Calculated properties

r2SCAN+rVV10 predicts that a hexagonal Y5Ge3(0001)/hexagonal CdSe(10-10) stack (remark: this method failed a lab check: work of separation) has a work of separation of 1.88 J/m².

r2SCAN gives Ni3Cu3In2 [Pmmm] a colour CIELAB (L*) of 79, a colour CIELAB (a*) of 0.00, a colour CIELAB (b*) of 1 and a colour CIELAB (C*) of 1.

r2SCAN predicts that Li5TlO4 [P4_2/nmc] has a shear modulus of 48.3 GPa, a Young's modulus of 122 GPa, a Poisson ratio of 0.26, a density of 4.91 g/cm³, a hydrostatic bulk modulus of 84.8 GPa and a universal anisotropy index of 0.08.

r2SCAN shifted to the HSE06 gap gives RbNa2PbF8 [P2/m] a refractive index at 589 nm (at 12° from a) of 1.40, a refractive index at 589 nm (along b) of 1.42 and a refractive index at 589 nm (at 12° from c) of 1.53.

r2SCAN with HSE06 band edges gives a vacant H site in monosodium phosphoramidate [P6_3] a zero phonon line (electron capture at charge 0) of 4.75 eV, a relaxation energy (electron capture at charge 0) of 1.45 eV, a mean phonon energy (electron capture at charge 0) of 134 meV, a classical barrier to nonradiative capture (electron capture at charge 0) of 1.87 eV, an emission peak if radiative (electron capture at charge 0) of 3.30 eV and an emission width at 300 K (electron capture at charge 0) of 1.04 eV.

r2SCAN gives CaPd4B [Pnma] a field gradient Vzz (Ca) of 1.74 ×10²¹ V/m², a field gradient's asymmetry (Ca) of 0.79, a quadrupole coupling size (Ca) of 1.72 MHz, a highest NQR line (Ca) of 0.343 MHz, a field gradient Vzz (B) of -0.65 ×10²¹ V/m² and a field gradient's asymmetry (B) of 0.66.

PBEsol+D3 gives zinc-blende aluminum phosphide (-1% axial strain in the [110] direction) a calculated smallest direct gap of 3.209 eV. Experimentally, unstrained AlP (F-43m) has a smallest direct gap of 3.62 eV.

r2SCAN with HSE06 band edges gives a N self-interstitial in YWN3 [P2_1/m] (remark: further charges may be stable) a transition level above valence band (+3/+1) of 0.92 eV, a transition level below conduction band (+3/+1) of 1.47 eV, a transition level above valence band (+1/0) of 1.24 eV, a transition level below conduction band (+1/0) of 1.14 eV, a transition level above valence band (0/-1) of 1.31 eV and a transition level below conduction band (0/-1) of 1.07 eV.

PBEsol predicts that YGaF6 [Fm-3m] ((001) biaxial strain, ε_∥ = +2%, ε_⊥ = 0) has a static dielectric constant of 6.5.

HISS+SOC gives TaAl8 [I4/mmm] a calculated band gap of 0.00 eV.

r2SCAN+rVV10 shifted to the HSE06 gap gives RbTl2VSe4 [I-42m] a calculated onset above band gap of 0.03 eV, an onset of direct absorption at 10 per μm of 2.48 eV, a direct absorption at 589 nm of 0.00 per μm and an efficiency of an ideal solar cell 0.5 μm thick by direct absorption of 16.3 %.

r2SCAN predicts that MgCu2Sn [P6_3/mmc] has a volume of 16.3 Å³ per atom.

r2SCAN predicts that the (001) surface of W10Ge10Si9 [P-4] has a surface energy of 1.55 J/m².

r2SCAN predicts that Pu(NO2)3 [R3m] has an electron density of states mass of 12 m_e, an effective density of conduction states at 300 K of 1e+21 per cm³, a distance to the next conduction band of its spin of 0.00 eV, a hole mass of 40 m_e, a hole density of states mass of 17 m_e and an effective density of valence states at 300 K of 1.7e+21 per cm³.

r2SCAN+U+rVV10 gives a neutral vacant Mn site in MnCl2·H2O [Pnma] (Mn-rich limit) a formation energy of 5.49 eV.

r2SCAN+rVV10 predicts that ordered GeSe0.875S0.125 [P-1] (temperature: 300 K) has a frequency below which heat is carried in 100 nm grains (50%) of 45 cm-1 and a frequency below which heat is carried in 100 nm grains (90%) of 91 cm-1.